First-principles data

Cs2ZrI5Br (I4mm); r2SCAN+rVV10; electrons per atom (filled shells, Cs 5p): 6.0; band centre from the valence band top (filled shells, Cs 5p): -7.49 eV; electrons per atom (filled shells, Zr 4d): 2.6; electrons per atom (filled shells, I 5p): 5.4; band centre from the valence band top (filled shells, I 5p): -1.47 eV; electrons per atom (filled shells, Br 4p): 5.4
Mg₃CdTe₄ (P4̄3m), hole transport; HSE06 + spin-orbit coupling; Seebeck coefficient at 300 K (doping 1e+18 per cm³): 525 μV/K; Seebeck coefficient at 300 K (doping 1e+19 per cm³): 329 μV/K; Seebeck coefficient at 300 K (doping 1e+20 per cm³): 149 μV/K; Seebeck coefficient at 300 K (doping 1e+21 per cm³): 45 μV/K
Y₄As₃ (R3̄m); rev-vdW-DF2; formation energy: -1.35 eV/atom
ScAuAl₂ (P4/mmm); DFT (r2SCAN); absorption of a small sphere in water (400 to 700 nm): 17 μm²/μm³; absorption of a small sphere in water (700 to 1350 nm): 5.4 μm²/μm³
MoPt₄ (I4/m), +0.5% (001) biaxial strain; mBEEF; density of states within about 0.2 eV of the Fermi level: 0.878 states/eV per atom; energy relative to the unstrained cell: 0.852 meV/atom; mean in-plane stress, positive in tension: 2.013 GPa
Rb₃CeY₂O₆ (C2/m); r2SCAN+U; formation energy: -2.99 eV/atom
KNaHgI₄ (P2₁/m); r2SCAN+rVV10; theoretical least direct gap: 2.36 eV; theoretical band gap with spin-orbit coupling: 2.14 eV
Li₂IrAgH₆ (P3̄m1); DFT (r2SCAN); nearest neighbours (Ir–H): 1.67 Å; nearest neighbours (Li–H): 2.04 Å; nearest neighbours (Ag–H): 2.22 Å